Simulation summary

At the PET-MAD-S 1.6 (machine-learned potential) level, Ir2Ti2SiGe (P-6m2) shows a conventional cell volume (6 atoms) of 88.77 Å³. According to optPBE-vdW, OsP6O12 (R-3) has a volume of the conventional unit cell (hexagonal axes, Z = 3) of 839.1 Å³. According to DFT-PBE, AlSc4InSb6 (Cm) has a conventional cell volume of 847.5 Å³ and a number of formula units Z of 2. According to DFT-r2SCAN, ScBiS3 (Pnma) has a cell volume V (20 atoms) of 474.2 Å³. At the DFT-HSE06 level, rutile vanadium dioxide (P4_2/mnm) shows a unit cell volume (6 atoms) of 58.02 Å³ and a volume per atom of 9.670 Å³. At the r2SCAN+rVV10 level, ordered CdSe0.5Te0.5 (Pmmn) shows a unit-cell volume (8 atoms) of 203.4 Å³ and a volume per atom of 25.42 Å³. At the DFT-r2SCAN level, rock-salt tin selenide (Fm-3m) shows a cell volume V (Z = 4) of 218.6 Å³. According to DFT-r2SCAN, HfMg2Se4 (Cmmm) has a unit-cell volume of 327.2 Å³ and a number of atoms in the cell of 14. According to DFT-PBE, ScInGa2O6 (P-3m1) has a unit cell volume of 118.3 Å³, a number of formula units Z of 1 and a volume per atom of 11.83 Å³. At the DFT-r2SCAN level, Fe2Pd6Zn (Fmmm) shows a unit cell volume (36 atoms) of 515.2 Å³. According to DFT-r2SCAN, ZnPtBa (P6_3/mmc) has a conventional cell volume (Z = 2) of 156.4 Å³ and a volume per atom of 26.06 Å³. According to DFT-r2SCAN, Ir3La6O (Cmc2_1) has a cell volume (Z = 4) of 1132 Å³. According to DFT-PBEsol, InAg5Sb (P4/mmm) has a volume of the unit cell (7 atoms) of 138.0 Å³ and a volume per atom of 19.71 Å³. At the DFT-PBEsol level, Al2Ga4BiScN8 (Pm) shows a unit cell volume (16 atoms) of 198.5 Å³. At the DFT-r2SCAN level, Co7Fe (Cmmm) shows a unit cell volume of 175.2 Å³ and a number of atoms in the cell of 16. At the r2SCAN+rVV10 level, AlKSiAs2 (P6_3mc) shows a volume of the conventional unit cell of 244.0 Å³, a number of formula units Z of 2 and a volume per atom of 24.40 Å³. According to r2SCAN+rVV10, MgTl2F4 (I4/mmm) has a unit cell volume of 222.6 Å³ and a number of atoms in the cell of 14. At the DFT-PBEsol level, BaPdS2 (Imma) shows a cell volume V (Z = 4) of 348.4 Å³ and a volume per atom of 21.78 Å³. At the MACE-MPA-0 (machine-learned potential) level, InSbS2 (R-3m) shows a volume of the conventional unit cell (hexagonal axes, 12 atoms) of 305.5 Å³ and a volume per atom of 25.46 Å³. At the DFT-r2SCAN level, NbTiHfN3 (C2) shows a unit cell volume of 128.0 Å³, a number of formula units Z of 2 and a volume per atom of 10.67 Å³. At the HISS level, AuFe4Nb (F-43m) shows a conventional cell volume (Z = 4) of 340.1 Å³. According to PET-MAD-S 1.6 (machine-learned potential), ZrHfSiGe (Pmn2_1) has a conventional cell volume (8 atoms) of 142.8 Å³ and a volume per atom of 17.85 Å³. At the DFT-r2SCAN level, CaTe (calcium telluride) (P6_3/mmc) shows a unit cell volume (Z = 2) of 159.4 Å³. According to r2SCAN+rVV10, KAgYBr6 (C2) has a unit cell volume (18 atoms) of 608.6 Å³. According to r2SCAN+rVV10, ZnTi2O (P6_3/mmc) has a unit-cell volume (8 atoms) of 101.9 Å³. At the DFT-r2SCAN level, Zn4Cu8La (I4/mmm) shows a cell volume of 367.4 Å³ and a number of formula units Z of 2. At the DFT-PBEsol level, L12 Pt3Hf shows a volume of the unit cell of 63.04 Å³ and a number of atoms in the cell of 4. According to DFT-r2SCAN, GaFe7Te8 (C2) has a conventional cell volume of 862.4 Å³ and a number of atoms in the cell of 32. At the DFT-r2SCAN level, PdRbCsSi2 (P3m1) shows a conventional cell volume of 215.7 Å³ and a number of formula units Z of 1. According to EAM (force field), Al2CuAg (P-6m2) (remark: doubtful: it relaxed to a cell whose proportions differ from the given one's by over 8%) has a volume of the conventional unit cell of 62.43 Å³ and a number of atoms in the cell of 4. According to DFT-r2SCAN, KCsSe (F-43m) has a unit cell volume (Z = 4) of 537.8 Å³. At the rev-vdW-DF2 level, MoWTe2Se2 (P-6m2) shows a unit cell volume of 137.3 Å³, a number of atoms in the cell of 6 and a volume per atom of 22.88 Å³.